Calculated properties

HSE06+D3 gives Mo2N (dimolybdenum nitride) (space group I41/amd, no. 141) a unit-cell volume (Z = 4) of 136.4 Å³.
HSE06 gives TiWMo2O8 (space group Cmc21) a unit cell volume of 544.8 Å³ and a number of atoms in the cell of 48.